Computed values

## PTe2O7 (Pca21, #29)
r2SCAN results
E_above_hull: 100 meV per atom
E_coh: 4.17 eV per atom
ρ: 4.76 g/cc
energy of formation including the spin-orbit interaction: -1.376 eV per atom